1. Ba4CuZn4 [P42/nmc, no. 137]: r²SCAN+rVV10 nearest-neighbour Cu–Zn distance 2.63 Å, nearest-neighbour Ba–Cu distance 2.96 Å
2. CsBa5Ta3Nb3O18 [Pmm2]: r2SCAN meta-GGA smallest eigenvalue of the plasma frequency tensor 3.46 eV, ratio of the two largest principal plasma energies (smaller/larger) 0.93, solar-weighted absorptance of a planar surface 45 %, light transmittance τv of a layer of thickness 10 nm under daylight illumination 97 %, negative of the ratio of the real to the imaginary part of the permittivity at 633 nm 1.48, reflectance R at λ = 633 nm 56 %
3. C10H11NO2 [P21, no. 4]: r²SCAN+rVV10 shifted to the HSE06 gap E_onset (direct absorption, α = 1/μm) 4.56 eV, calculated E_onset − Eg 0.07 eV, E_onset (direct absorption, α = 10/μm) 4.56 eV, α at 589 nm (direct transitions only) 0.00 per μm, photovoltaic efficiency limit of a 0.5 μm film from direct optical transitions 0.0 %
4. Fe2Co4AlSi [P4/nmm, no. 129]: r2SCAN meta-GGA formation energy from the elements -0.45 eV per atom
5. RbGeVSe3 [P21/m]: r²SCAN+rVV10 μ0M 0.15 T
6. CdSc2S4 [Fd-3m], electrons: r²SCAN + SOC peak thermoelectric power factor per relaxation time at 900 K for a thermopower magnitude of 100 μV/K or more 11 ×10¹⁰ W/(m K² s)
7. titanite-type CaSi2O5 (100) [C2/c, no. 15], terminated by O over O and CaSi2O, from the bulk band edges: r2SCAN meta-GGA E_vac − E_VBM 6.98 eV
8. LaPtP [P63/mmc, no. 194]: r2SCAN meta-GGA small-sphere absorption in water over the 400–700 nm range 12 μm²/μm³, small-sphere absorption in water over the 700–1350 nm range 4.5 μm²/μm³
9. Nb4AuAl [Cmmm, no. 65]: r2SCAN meta-GGA formation energy from the elements -0.24 eV per atom
10. Na3NpO4(O2) [P21/c, no. 14]: r2SCAN meta-GGA energy above hull (E_hull) 81 meV atom⁻¹, atomization energy per atom 4.54 eV per atom, crystal density 4.88 g/cm^3, spin-orbit-corrected formation energy per atom -2.115 eV per atom
11. Sc2GaAlN4 [P4/mmm, no. 123]: HSE06 hybrid DFT volume per atom 10.2 Å³/atom
12. SrGa3Si [I4mm, no. 107]: HSE06 hybrid DFT (remark: doubtful) DOS within ~0.2 eV of EF 0.200 states/eV per atom
13. Cu2ZnGeTeS3 [Cm, no. 8]: HSE06 hybrid DFT formation energy from the elements -0.48 eV per atom
14. film of HfB12(110) [Fm-3m] on NiMnSb(110) [F-43m]: r²SCAN+rVV10 work of separation W_sep 2.69 J/m², shortest interfacial contact distance 2.06 Å, contact potential 1.02 eV
15. Rb2Mg2InCl7 [I4/mmm, no. 139]: r²SCAN + SOC spin splitting of the valence band 0.00 meV, spin-splitting parameter α of the valence band 0.00 eV Å, conduction band spin-splitting energy 0.00 meV, conduction-band spin-splitting constant α 0.00 eV Å
16. TiRu2O6 [Cmmm]: r2SCAN meta-GGA maximum local moment m_max 0.89 Bohr magnetons, μ0M 0.00 T, spin polarization ratio at the Fermi energy (absolute value) 17 %, energy of the lowest non-ferromagnetic order relative to the ferromagnetic state -59 meV per magnetic atom
17. K2BaCaSb2 [Pmc21]: r²SCAN+rVV10 size of the Ca NMR quadrupolar coupling CQ 1.24 MHz, highest zero-field quadrupole resonance frequency of the Ca nuclei 0.243 MHz
18. TiMoS3 [P21/m, no. 11]: r2SCAN meta-GGA orbital-resolved DOS at EF for Ti 3d (eV⁻¹ per Ti atom) 1.02, orbital-resolved DOS at EF for Mo 4d (eV⁻¹ per Mo atom) 0.44, orbital-resolved DOS at EF for S 3p (eV⁻¹ per S atom) 0.077
19. AlTiO3 [R32, no. 155]: HSE06 hybrid DFT calculated energy band gap 1.23 eV
20. SrGeF6 [Fm-3m, no. 225], n-type carriers: r²SCAN + SOC Seebeck coefficient S at T = 900 K and doping concentration 1e+18 cm⁻³ -580 μV K⁻¹, Seebeck coefficient S at T = 900 K and doping concentration 1e+19 cm⁻³ -382 μV K⁻¹, Seebeck coefficient S at T = 900 K and doping concentration 1e+20 cm⁻³ -194 μV K⁻¹, Seebeck coefficient S at T = 900 K and doping concentration 1e+21 cm⁻³ -59 μV K⁻¹
21. TaW4S9Te [R3m, no. 160], neutral V_S (site 6 of 9), 45-atom cell, chemical potentials of the pure elements: HSE06 hybrid DFT (remark: doubtful: it includes the strain energy of another functional's geometry) formation enthalpy 2.61 eV
22. YCoRhGe2 [I-4m2, no. 119]: r2SCAN meta-GGA net magnetization 0.00 Bohr magnetons per atom
23. NaBaScWO6 [F-43m, no. 216]: r2SCAN meta-GGA formation energy from the elements -2.96 eV per atom
24. CaTeO4 [P2/c, no. 13]: r2SCAN meta-GGA main component Vzz of the EFG tensor at Ca -2.96 ×10²¹ V/m², asymmetry parameter of the electric field gradient at Ca 0.77, size of the Ca NMR quadrupolar coupling CQ 2.92 MHz, highest zero-field quadrupole resonance frequency of the Ca nuclei 0.587 MHz, main component Vzz of the EFG tensor at Te 13.1 ×10²¹ V/m², asymmetry parameter of the electric field gradient at Te 0.86